Sc4Ir2PdZn in R-3m was studied in r2SCAN meta-GGA, where its ħω_p equals 4.44 eV, its square root of the mean-square Fermi velocity equals 4.78 ×10⁵ m/s, its resistivity–mean free path product (ρλ) equals 12.5 ×10⁻¹⁶ Ω m², its minimum plasma energy ħω_p equals 4.13 eV, its largest intraband plasma frequency equals 4.59 eV and its ρ × λ (best axis) equals 12.0 ×10⁻¹⁶ Ω m².
Within r2SCAN meta-GGA, InPt3Y2Si4 in P-4m2 is found to have a ħω_p of 4.59 eV, a square root of the mean-square Fermi velocity of 7.34 ×10⁵ m/s, a resistivity–mean free path product (ρλ) of 18.6 ×10⁻¹⁶ Ω m², a minimum plasma energy ħω_p of 2.59 eV, a largest intraband plasma frequency of 5.32 eV and a ρ × λ (best axis) of 14.3 ×10⁻¹⁶ Ω m².